First-principles data

r2SCAN predicts that tetragonal CrNi4 (space group I4/m) (remark: doubtful: a missing or small moment may come from starting with too little spin, or none) has a unit cell volume (10 atoms) of 104.9 Å³.

PBE predicts that rock-salt indium nitride (space group Fm-3m) has a unit-cell volume (8 atoms) of 104.3 Å³.

r2SCAN+D3(BJ)-ATM gives tetragonal Au3GaTe4 (space group I-42m) a unit cell volume (Z = 2) of 473.1 Å³.

PBEsol predicts that monoclinic Ca3Hg2AsP3 (space group Cm) has a unit cell volume (Z = 2) of 393.9 Å³ and a volume per atom of 21.88 Å³.

r2SCAN+rVV10 predicts that trigonal YbMn2Sb2 (space group P-3m1) has a volume of the conventional unit cell of 125.5 Å³ and a number of atoms in the cell of 5.

r2SCAN gives InAlPSb (space group Pmm2) a volume of the unit cell of 109.0 Å³ and a number of formula units Z of 1.

PBE predicts that hexagonal EuCo2Al9 (space group P6/mmm) has a volume of the unit cell of 208.4 Å³ and a number of formula units Z of 1.

r2SCAN predicts that Li5V2Fe4C2F5 (space group P4/nmm) has a conventional cell volume (72 atoms) of 662.4 Å³ and a volume per atom of 9.200 Å³.

r2SCAN predicts that orthorhombic CsAg2F3 (space group Immm) has a cell volume V of 228.3 Å³, a number of atoms in the cell of 12 and a volume per atom of 19.02 Å³.

r2SCAN+rVV10 gives trigonal Mn7Bi8 (space group P-3m1) a volume of the unit cell (Z = 1) of 367.5 Å³ and a volume per atom of 24.50 Å³.

PBEsol predicts that tetragonal LuSc3N4 (space group P4/mmm) has a unit cell volume (Z = 1) of 93.41 Å³.

r2SCAN gives triclinic ZnAl2Rh2O7 (space group P-1) a cell volume of 247.0 Å³ and a number of formula units Z of 2.